First-principles data

| compound | symmetry | case | theory | remark | result |
|---|---|---|---|---|---|
| Li2AlB5O10 | P21/c | - | DFT-r2SCAN | - | energy above the convex hull 9 meV/atom; cohesive energy Ec 6.36 eV atom⁻¹; volumetric mass density 2.28 g/cm^3 |
| K2Nd2IrO7 | R-3c | - | DFT-r2SCAN | - | electron band mass 5.20 m₀ |
| In2Ir | Fm-3m | neutral Ir_In defect, 24 atoms/cell | DFT-r2SCAN | - | average DOS within approximately ±0.4 eV of the Fermi level 0.574 states/eV per atom |
| HfZrSi4C6 | Cm | - | PET-MAD-S 1.6 (machine-learned potential) | - | cell volume per atom 12 Å³ per atom |
| a-Tb2O3–Ge (001) interface | - | - | r2SCAN with dielectric-dependent hybrid r2SCAN band edges | a learned potential made the glass; this method failed its lab check; 4f levels left out | valence band discontinuity (barrier for holes) 2.56 eV; IPE barrier Φe 3.02 eV |
| Ga4Pd4Mg3 | Immm | - | DFT-r2SCAN | - | G 21.2 GPa; elastic modulus (E) 59.4 GPa; Poisson ratio 0.40; volumetric mass density 7.02 g/cm^3; modulus of hydrostatic compression 93.3 GPa; universal anisotropy factor AU 3.5 |
| CoLiF4 | P21/c | - | r2SCAN+U | - | one-dimensional rms displacement of Li atoms at 0 K 0.093 Å; one-dimensional rms displacement of Co atoms at 0 K 0.040 Å; one-dimensional rms displacement of F atoms at 0 K 0.063 Å |
| Al2Ga3InP4As2 | Cm | - | DFT-r2SCAN | - | cell volume per atom 22 Å³ per atom |
| C18H34N4NiO14 | P-1 | - | DFT-HSE06 | - | calculated smallest direct band-gap energy Eg,dir 4.18 eV |
| YPm2Cs3S6 | C2/m | - | r2SCAN+rVV10 shifted to the HSE06 gap | 4f levels left out | threshold energy for direct absorption of 1 per micrometer 3.49 eV; calculated absorption edge offset above Eg 0.48 eV; threshold energy for direct absorption of 10 per micrometer 3.64 eV; α at 589 nm (direct transitions only) 0.00 per μm; ideal solar cell efficiency η (thickness L = 0.5 μm, direct absorption) 1.2 % |
| amorphous Sn-Zn-Si-O (cation ratio Sn:Zn:Si = 66:29:5) | - | - | r2SCAN+rVV10 | a learned potential made the glass | electronic dielectric constant εel 4.16; relative permittivity εr (static) 13.8 |
| ScPtAgO4 | Imma | - | DFT-r2SCAN | - | B0 143 GPa |
| Mn2TlRb3Br8 | P-3m1 | - | DFT-HSE06 | - | max abs(m) in Mn atomic spheres 4.37 Bohr magnetons |
| Mn3Si(010) slab | Pmmn | top layer a half layer of MnSi, then 2 Mn | DFT-r2SCAN | - | mean of the two principal surface stresses (tension positive) 1.5 N/m |
| Fm-3m Pt(100) on I41md NbAs(001), fit 2 | - | - | r2SCAN+rVV10 | - | shortest distance across the interface 2.48 Å |
| Ca2NH | Fd-3m | neutral V_N defect, 32 atoms/cell | DFT-r2SCAN | - | total magnetic moment per cell 1 Bohr magnetons; largest on-site spin moment 0.031 Bohr magnetons |